DFT results

Formula	Space group	Theory	Result
Hg1 O2 Sr1	R-3m	HSE06 hybrid DFT	cell volume (hexagonal axes) 244.6 Å³; number of atoms in the cell 12
Mo1 Si1 Ta1	Pnma	PET-OMat-S (machine-learned potential)	cell volume 186.2 Å³; number of formula units Z 4